DFT results

trigonal Sr2Zn2O2TeSe (P3m1) by HSE06 + spin-orbit coupling → undoped electrical conductivity over relaxation time at 900 K 0.00016 ×10¹⁸ per Ω m s
triclinic Pb2AuI7 (P-1) by HSE06 + spin-orbit coupling → intrinsic electrical conductivity in the most conductive direction divided by the relaxation time at 600 K 0.00017 ×10¹⁸ per Ω m s, intrinsic electrical conductivity in the most conductive direction divided by the relaxation time at 900 K 0.017 ×10¹⁸ per Ω m s, second-largest principal value of intrinsic σ/τ at 600 K 2.9e-05 ×10¹⁸ per Ω m s, second-largest principal value of intrinsic σ/τ at 900 K 0.0027 ×10¹⁸ per Ω m s, σ/τ (no doping, third principal direction, T = 600 K) 1.4e-05 ×10¹⁸ per Ω m s, σ/τ (no doping, third principal direction, T = 900 K) 0.0016 ×10¹⁸ per Ω m s
rhombohedral Bi2Ge3Te6 (R3m) by HSE06 + spin-orbit coupling → undoped electrical conductivity over relaxation time at 300 K 8.9 ×10¹⁸ per Ω m s, undoped electrical conductivity over relaxation time at 600 K 16 ×10¹⁸ per Ω m s, undoped electrical conductivity over relaxation time at 900 K 21 ×10¹⁸ per Ω m s
Ag2HgSnTeS3 (Cm) by HSE06 + spin-orbit coupling → undoped electrical conductivity over relaxation time at 600 K 0.0092 ×10¹⁸ per Ω m s, undoped electrical conductivity over relaxation time at 900 K 0.14 ×10¹⁸ per Ω m s